Calculated properties

Q: What does r²SCAN give for an O6Sc2Sr3(101) slab (I4/mmm) (terminated by ScO over O, from the bulk band edges)?
A: The E_vac − E_CBM is 1.43 eV.

Task: estimate the r²SCAN result for PtSrTi (P4/nmm).
Answer: average net Bader charge per Sr atom 1.28 e, average net Bader charge per Ti atom 1.33 e and average net Bader charge per Pt atom -2.61 e

Q: What does r²SCAN give for Au5BaCaSi2 (P4/mmm)?
A: The CIE 1976 lightness is 76, the colour parameter a* is 5, the b* is 8 and the CIELAB chroma is 9.

Task: estimate the PBEsol result for C2Ge3Si3 (R3m).
Answer: volume 15.7 Å^3/atom